Formula & Symmetry & Functional & Result \\
\hline
MnPaPu2O8 & P-1 & r²SCAN & energy above hull 64 meV/atom; cohesive energy 6.52 eV/atom; density 9.80 g/cm³; formation energy with spin-orbit coupling -3.319 eV/atom \\
CsLuFeSe3 & P21/m & r2SCAN+rVV10 & energy above hull 30 meV/atom; cohesive energy 4.51 eV/atom; density 5.59 g/cm³ \\
Ba1 P6 Pt4 & C2/c & r²SCAN & energy above hull 3 meV/atom; cohesive energy 5.01 eV/atom; density 9.39 g/cm³; formation energy with spin-orbit coupling -0.893 eV/atom \\
C$_{13}$H$_{10}$Cl$_2$O$_3$ & P$\bar{1}$ & r2SCAN+rVV10 & energy above hull 273 meV/atom; cohesive energy 5.03 eV/atom; density 1.62 g/cm³ \\